Simulation summary

According to r2SCAN+U, Ca2FeAlPO3 (P4/nmm) has a lowest zone-centre optical mode frequency of 85 cm⁻¹.